First-principles data

1. Ga₈RhY₂ [P4/mmm]: r2SCAN (remark: metallic, and in good metals electrons carry most of the heat) Pugh's ductility index (B/G) 1.74, longitudinal sound velocity vL 4.69 km/s, speed of sound (transverse waves) 2.68 km/s, average acoustic velocity 2.97 km/s, Debye temperature θD 336 K, minimum lattice thermal conductivity 0.80 W m⁻¹ K⁻¹
2. Ca₃Ga₄Sr₂ [P2₁/c]: r2SCAN (remark: metallic, and in good metals electrons carry most of the heat) Pugh's ductility index (B/G) 1.81, longitudinal sound velocity vL 3.83 km/s, speed of sound (transverse waves) 2.16 km/s, average acoustic velocity 2.40 km/s, Debye temperature θD 230 K, minimum lattice thermal conductivity 0.47 W m⁻¹ K⁻¹
3. Ga₆PtRh₅ [Immm]: r2SCAN (remark: metallic, and in good metals electrons carry most of the heat) Pugh's ductility index (B/G) 3.00, longitudinal sound velocity vL 5.13 km/s, speed of sound (transverse waves) 2.46 km/s, average acoustic velocity 2.77 km/s, Debye temperature θD 344 K, minimum lattice thermal conductivity 0.97 W m⁻¹ K⁻¹
4. OSeSnSr [Pnma]: r²SCAN+rVV10 Pugh's ductility index (B/G) 2.12, longitudinal sound velocity vL 3.09 km/s, speed of sound (transverse waves) 1.66 km/s, average acoustic velocity 1.86 km/s, Debye temperature θD 192 K, minimum lattice thermal conductivity 0.43 W m⁻¹ K⁻¹
5. Ge₁₃Os₄Tb₃ [Pm-3n]: r2SCAN (remark: metallic, and in good metals electrons carry most of the heat) Pugh's ductility index (B/G) 1.79, longitudinal sound velocity vL 4.77 km/s, speed of sound (transverse waves) 2.70 km/s, average acoustic velocity 3.00 km/s, Debye temperature θD 338 K, minimum lattice thermal conductivity 0.81 W m⁻¹ K⁻¹
6. Ge₂LaRh₃ [P6/mmm]: r2SCAN (remark: metallic, and in good metals electrons carry most of the heat) Pugh's ductility index (B/G) 1.87, longitudinal sound velocity vL 5.46 km/s, speed of sound (transverse waves) 3.05 km/s, average acoustic velocity 3.40 km/s, Debye temperature θD 390 K, minimum lattice thermal conductivity 0.96 W m⁻¹ K⁻¹
7. Co₅SbY₁₂ [Immm]: r2SCAN (remark: metallic, and in good metals electrons carry most of the heat) Pugh's ductility index (B/G) 1.81, longitudinal sound velocity vL 4.23 km/s, speed of sound (transverse waves) 2.39 km/s, average acoustic velocity 2.65 km/s, Debye temperature θD 271 K, minimum lattice thermal conductivity 0.59 W m⁻¹ K⁻¹
8. RhSr₂ [Fm-3m]: r2SCAN (remark: metallic, and in good metals electrons carry most of the heat) Pugh's ductility index (B/G) 2.77, longitudinal sound velocity vL 3.23 km/s, speed of sound (transverse waves) 1.59 km/s, average acoustic velocity 1.79 km/s, Debye temperature θD 167 K, minimum lattice thermal conductivity 0.35 W m⁻¹ K⁻¹
9. BaGeIrO6 [P312]: r2SCAN Pugh's ductility index (B/G) 2.45, longitudinal sound velocity vL 5.10 km/s, speed of sound (transverse waves) 2.62 km/s, average acoustic velocity 2.94 km/s, Debye temperature θD 358 K, minimum lattice thermal conductivity 0.96 W m⁻¹ K⁻¹
10. B₆Ba₇O₁₈Sc [R-3]: r2SCAN (remark: metallic, and in good metals electrons carry most of the heat) Pugh's ductility index (B/G) 2.24, longitudinal sound velocity vL 4.58 km/s, speed of sound (transverse waves) 2.42 km/s, average acoustic velocity 2.71 km/s, Debye temperature θD 327 K, minimum lattice thermal conductivity 0.86 W m⁻¹ K⁻¹
11. TaNb4Zn [P4/mmm]: r2SCAN (remark: metallic, and in good metals electrons carry most of the heat) Pugh's ductility index (B/G) 3.61, longitudinal sound velocity vL 4.89 km/s, speed of sound (transverse waves) 2.20 km/s, average acoustic velocity 2.48 km/s, Debye temperature θD 285 K, minimum lattice thermal conductivity 0.77 W m⁻¹ K⁻¹
12. ordered Ba₀.₇₅Sr₀.₂₅Ag [Pmm2]: r2SCAN (remark: metallic, and in good metals electrons carry most of the heat) Pugh's ductility index (B/G) 2.07, longitudinal sound velocity vL 2.68 km/s, speed of sound (transverse waves) 1.45 km/s, average acoustic velocity 1.62 km/s, Debye temperature θD 147 K, minimum lattice thermal conductivity 0.29 W m⁻¹ K⁻¹
13. C₁₀H₁₈CdO₉ [C2/c]: r²SCAN+rVV10 Pugh's ductility index (B/G) 1.99, longitudinal sound velocity vL 3.77 km/s, speed of sound (transverse waves) 2.07 km/s, average acoustic velocity 2.30 km/s, Debye temperature θD 332 K, minimum lattice thermal conductivity 1.0 W m⁻¹ K⁻¹
14. Ba₂MgPt [R3m]: r²SCAN+rVV10 (remark: metallic, and in good metals electrons carry most of the heat) Pugh's ductility index (B/G) 3.64, longitudinal sound velocity vL 2.20 km/s, speed of sound (transverse waves) 0.99 km/s, average acoustic velocity 1.11 km/s, Debye temperature θD 98 K, minimum lattice thermal conductivity 0.20 W m⁻¹ K⁻¹
15. B₂LuRu₃ [P6/mmm]: r2SCAN (remark: metallic, and in good metals electrons carry most of the heat) Pugh's ductility index (B/G) 2.14, longitudinal sound velocity vL 6.06 km/s, speed of sound (transverse waves) 3.25 km/s, average acoustic velocity 3.63 km/s, Debye temperature θD 462 K, minimum lattice thermal conductivity 1.3 W m⁻¹ K⁻¹
16. Cu₃O₆P [Cmc2₁]: r2SCAN Pugh's ductility index (B/G) 1.51, longitudinal sound velocity vL 4.79 km/s, speed of sound (transverse waves) 2.84 km/s, average acoustic velocity 3.15 km/s, Debye temperature θD 415 K, minimum lattice thermal conductivity 1.1 W m⁻¹ K⁻¹
17. Ba₈Bi₁₀O₂₇ [R-3]: r2SCAN (remark: metallic, and in good metals electrons carry most of the heat) Pugh's ductility index (B/G) 2.24, longitudinal sound velocity vL 4.50 km/s, speed of sound (transverse waves) 2.38 km/s, average acoustic velocity 2.66 km/s, Debye temperature θD 311 K, minimum lattice thermal conductivity 0.79 W m⁻¹ K⁻¹
18. LaPt₃Si [P4mm]: r2SCAN (remark: metallic, and in good metals electrons carry most of the heat) Pugh's ductility index (B/G) 2.73, longitudinal sound velocity vL 4.18 km/s, speed of sound (transverse waves) 2.07 km/s, average acoustic velocity 2.33 km/s, Debye temperature θD 261 K, minimum lattice thermal conductivity 0.66 W m⁻¹ K⁻¹ [observed: Debye temperature 255 K (calorimetric, specific heat)]
19. NiRhSb₂Sr [P4/nmm]: r2SCAN (remark: metallic, and in good metals electrons carry most of the heat) Pugh's ductility index (B/G) 2.36, longitudinal sound velocity vL 4.30 km/s, speed of sound (transverse waves) 2.24 km/s, average acoustic velocity 2.51 km/s, Debye temperature θD 269 K, minimum lattice thermal conductivity 0.64 W m⁻¹ K⁻¹
20. CaCl₆KSc [P-31c]: r²SCAN+rVV10 Pugh's ductility index (B/G) 2.43, longitudinal sound velocity vL 3.71 km/s, speed of sound (transverse waves) 1.91 km/s, average acoustic velocity 2.14 km/s, Debye temperature θD 208 K, minimum lattice thermal conductivity 0.45 W m⁻¹ K⁻¹
21. Hf2ZnN [Cmcm]: r2SCAN (remark: metallic, and in good metals electrons carry most of the heat) Pugh's ductility index (B/G) 1.52, longitudinal sound velocity vL 5.04 km/s, speed of sound (transverse waves) 2.98 km/s, average acoustic velocity 3.30 km/s, Debye temperature θD 399 K, minimum lattice thermal conductivity 1.0 W m⁻¹ K⁻¹
22. CaO₄W [I4₁/amd]: r2SCAN Pugh's ductility index (B/G) 2.76, longitudinal sound velocity vL 4.75 km/s, speed of sound (transverse waves) 2.35 km/s, average acoustic velocity 2.64 km/s, Debye temperature θD 318 K, minimum lattice thermal conductivity 0.86 W m⁻¹ K⁻¹ [observed: CaO4W (tetragonal, I41/a): longitudinal speed of sound 4.553 km/s (295 K, Hill average of measured adiabatic single-crystal elastic constants), transverse speed of sound 2.465 km/s (295 K, Hill average of measured adiabatic single-crystal elastic constants), Debye temperature 348.1 K (295 K, from elastic constants, Hill average of single-crystal elastic constants)]
23. Sr2PtO3 [Immm]: r2SCAN Pugh's ductility index (B/G) 1.77, longitudinal sound velocity vL 5.12 km/s, speed of sound (transverse waves) 2.91 km/s, average acoustic velocity 3.23 km/s, Debye temperature θD 388 K, minimum lattice thermal conductivity 0.99 W m⁻¹ K⁻¹
24. CGaMnNb [P-3m1]: r2SCAN (remark: metallic, and in good metals electrons carry most of the heat) Pugh's ductility index (B/G) 1.56, longitudinal sound velocity vL 6.46 km/s, speed of sound (transverse waves) 3.80 km/s, average acoustic velocity 4.21 km/s, Debye temperature θD 533 K, minimum lattice thermal conductivity 1.4 W m⁻¹ K⁻¹